According to r2SCAN meta-GGA, NaLuTi$_{2}$O$_{6}$(100) surface in Pmc2$_{1}$, No. 26 has a VBM depth below vacuum of 5.75 eV. At the HSE06 hybrid DFT level, TiSi$_{2}$O$_{6}$(100) surface in C2/c, No. 15 (top layer 2 O, then Si, from the bulk band edges) shows a VBM depth below vacuum of 9.28 eV. According to HSE06 hybrid DFT, TlHgCl$_{3}$(010) surface in Pnma, No. 62 (4.3 Å film) has a VBM depth below vacuum of 7.70 eV. At the HSE06 hybrid DFT level, the (001) surface of Ba3CaSb2O9 in C2/c (ending in half a plane of BaO over O and Sb, from the bulk band edges) shows a VBM depth below vacuum of 6.98 eV.